DFT results

r2SCAN gives cubic Y4RuAs3 in Pm-3m a net magnetic moment of 0.99 μB per formula unit.
r2SCAN gives tetragonal LaPd3O in P4/nmm (remark: the magnetic order is undecided) a magnetic moment per formula unit of 0.33 μB.